First-principles data

With CHGNet 0.3.0 (machine-learned potential), we obtain for 8H-SiC a cell volume V (Z = 8) of 167.9 Å³.
With r²SCAN, we obtain for Al$_{3}$Au$_{4}$Zn (space group P4/mmm) a unit cell volume (Z = 1) of 128.1 Å³.
With r²SCAN, we obtain for Gd$_{8}$Rh$_{5}$C$_{12}$ (space group C2/m) a conventional cell volume (50 atoms) of 754.0 Å³ and a volume per atom of 15.08 Å³.
Calculations on YMg$_{32}$Rh$_{31}$Si$_{32}$ (space group Cm) with r²SCAN yield a conventional cell volume (Z = 2) of 2980 Å³ and a volume per atom of 15.52 Å³.
With r²SCAN, we obtain for LaScPd2InGa (space group P2/m) a unit cell volume of 255.4 Å³ and a number of atoms in the cell of 12.
With r²SCAN+rVV10, we obtain for AgNi$_{7}$ (space group P4/mmm) a cell volume V of 89.91 Å³ and a number of formula units Z of 1.
Calculations on CaSn4 (space group I4/mmm) with LDA yield a volume of the unit cell (10 atoms) of 289.2 Å³.
With r²SCANh, we obtain for antifluorite Li$_{2}$Se a conventional cell volume (12 atoms) of 214.3 Å³ and a volume per atom of 17.86 Å³.
Calculations on La2YMg9 (space group R-3m) with r²SCAN yield a unit-cell volume (hexagonal axes) of 961.2 Å³ and a number of atoms in the cell of 36.
With PBE, we obtain for LiBO (space group Imma) a unit cell volume (12 atoms) of 91.20 Å³.
With PET-OMAD-S (machine-learned potential), we obtain for CsRbKIrBr$_{6}$ (space group F$\bar{4}$3m) a cell volume V (Z = 4) of 1349 Å³ and a volume per atom of 33.73 Å³.
Calculations on BaGa$_{2}$AlGe (space group Imm2) with r²SCAN yield a unit cell volume (Z = 2) of 227.4 Å³.
Calculations on Na$_{2}$BeSiO$_{4}$ (space group I$\bar{4}$) with r²SCAN yield a unit cell volume (16 atoms) of 168.0 Å³.
With PBE+U, we obtain for KNiGaF6 (space group Imma) a unit cell volume of 546.1 Å³ and a number of atoms in the cell of 36.
With PBEsol, we obtain for Zr$_{3}$Ti$_{3}$Ta$_{2}$N$_{2}$ (space group Fmmm) a unit cell volume (40 atoms) of 632.6 Å³.
Calculations on Hf$_{2}$MnIn (space group Fm$\bar{3}$m) with r²SCAN yield a unit cell volume of 321.4 Å³, a number of atoms in the cell of 16 and a volume per atom of 20.09 Å³.